Computed values

| compound | space group | system | method | remark | result |
|---|---|---|---|---|---|
| AuNi4 | R-3m | at a pressure of 8 GPa | hybrid DFT (HSE06) | doubtful: the cell isn't fully relaxed | magnetic moment per atom 0.72 μ_B/atom |
| Li4Ba2SrCaP4 | C2/m | +0.75% uniaxial strain along [100] | DFT (r2SCAN) | - | direction-averaged hole mass mh (harmonic mean) 0.294 m_0 |
| AlInS2Se | Cmc21 | - | DFT (r2SCAN) | - | refractive index na (E ∥ a) 2.488; refractive index for light polarized along the b axis 2.282; n (E ∥ c) 2.496 |
| PbGdAgSe3 | P21/m | - | r2SCAN+rVV10 | - | number of 4f electrons per gadolinium atom in filled states 7.1; Gd 4f-band center vs. VBM (occupied states) -4.68 eV; number of 4p electrons per selenium atom in filled states 4.7; Se 4p-band center vs. VBM (occupied states) -2.07 eV |
| MgO3Pt | R3c | - | hybrid DFT (HSE06) | - | high-frequency dielectric constant 6.72; index of refraction (n) 2.59; double refraction 0.103; normal-incidence reflectivity from ε∞ 0.196; electronic polarizability 8.22 Å³ per formula unit |
| ErMn2Si2 | I4/mmm | - | DFT (r2SCAN) | - | EFG Vzz (Mn) 0.92 ×10²¹ V/m²; EFG asymmetry (Mn) 0.00; unsigned quadrupole coupling constant (QCC) of Mn 7.32 MHz; highest ν_NQR(Mn) 2.20 MHz; EFG Vzz (Si) 1.64 ×10²¹ V/m²; EFG asymmetry (Si) 0.00 |
| C6H15NO8 | P21 | - | r2SCAN + spin-orbit coupling | - | spin-splitting energy ΔE (VB) 1 meV; spin splitting of the conduction band 0.00 meV |
| CaV2O6 | C2/m | Ni on V's site, in the growth that favours it most | r2SCAN with HSE06 band edges | - | ΔEf(q = +2) with the Fermi energy at the VBM 1.49 eV; ΔEf(q = +1) with the Fermi energy at the VBM 2.21 eV; ΔEf(q = 0) with the Fermi energy at the VBM 3.77 eV; ΔEf(q = -1) with the Fermi energy at the VBM 6.59 eV; ΔEf(q = -2) with the Fermi energy at the VBM 10.24 eV |
| BFeTa | P-62m | - | DFT (r2SCAN) | - | single-axis rms displacement u_rms (Ta, 0 K) 0.025 Å; single-axis rms displacement u_rms (Fe, 0 K) 0.035 Å; single-axis rms displacement u_rms (B, 0 K) 0.055 Å |
| AuPtW | P4/nmm | (100) facet, 5.5 Å thick film | DFT (r2SCAN) | - | vacuum work function 4.96 eV |
| Rb2Se5 | P212121 | (001) facet, terminated by Rb over Se | r2SCAN+rVV10 | - | shift of the outer Rb atoms toward the vacuum, relative to the slab midplane -0.13 Å |
| Rb2AgU2S6 | C2/m | - | r2SCAN+rVV10 | - | U 5f-band center vs. VBM (occupied states) -1.41 eV; number of 3p electrons per sulfur atom in filled states 4.6; S 3p-band center vs. VBM (occupied states) -2.97 eV |